We ran PBEsol, harmonic, at constant volume on monoclinic Li2TiO3 and found that its harmonic heat capacity at 298 K by PBEsol is 112.2 J/(mol K). Experimentally, Li2TiO3 (C2/c) has a heat capacity of 26.54 cal/(mol K) (298 K). We ran DFT-PBEsol on Mo3Ni in Pm-3m and found that its lowest optical phonon at the zone centre (negative if imaginary) is 189.9 cm⁻¹, its mean linear thermal expansion coefficient at 300 K is 7.532 10⁻⁶/K, its mean Grüneisen parameter at 300 K is 2.094, its heat capacity at constant pressure at 300 K is 97.36 J/(mol K) and its entropy at 298.15 K is 128.60 J/(mol K). When ordered Al0.75In0.25Sb in P-43m is calculated with DFT-PBEsol, the mean linear thermal expansion coefficient at 300 K is 4.269 10⁻⁶/K, the mean Grüneisen parameter at 300 K is 0.519, the heat capacity at constant pressure at 300 K is 46.42 J/(mol K) and the entropy at 298.15 K is 72.02 J/(mol K). When CdZnTe2 in R3m is calculated with PET-OMAD-S (machine-learned potential), the lowest optical phonon at the zone centre (negative if imaginary) is 36.34 cm⁻¹, the mean linear thermal expansion coefficient at 300 K is 6.921 10⁻⁶/K, the mean Grüneisen parameter at 300 K is 0.676, the heat capacity at constant pressure at 300 K is 97.24 J/(mol K) and the entropy at 298.15 K is 175.04 J/(mol K). When Li3NdBi2 in P-3m1 is calculated with PBEsol, quasi-harmonic to first order, at constant pressure, the heat capacity at constant pressure at 300 K by PBEsol is 141.6 J/(mol K). We ran PET-MAD, anharmonic (SCPH), at 300 K, on a structure that the potential relaxed and DFT didn't on BaCu2AcO5 in P4/mmm (temperature: 300) and found that its volume at 300 K by SCPH in a learned potential is 13.98 Å³ per atom and its vibrational entropy at 300 K by SCPH in a learned potential is 234.0 J/(mol K). We ran PET-OMAD-S (machine-learned potential) on KI in Fm-3m and found that its mean linear thermal expansion coefficient at 300 K is 38.99 10⁻⁶/K, its mean Grüneisen parameter at 300 K is 1.454, its heat capacity at constant pressure at 300 K is 51.86 J/(mol K) and its entropy at 298.15 K is 109.84 J/(mol K). Measurements on KI (Fm-3m) find a linear thermal expansion coefficient of 40.2 10⁻⁶/K (293 K), a Grüneisen parameter of 1.47 (283 K), a heat capacity of 52.93 J/(mol K) (298 K) and a standard entropy of 106.3 J/(mol K) (cubic, 298 K). When TlLaO2 in R-3m is calculated with PBEsol, harmonic, the ratio of the lowest phonon gap's upper edge to its lower (1 if there is no gap) by PBEsol is 1, the zero-point energy by PBEsol is 37.4 meV per atom and the vibrational entropy at 298 K by PBEsol is 138.0 J/(mol K).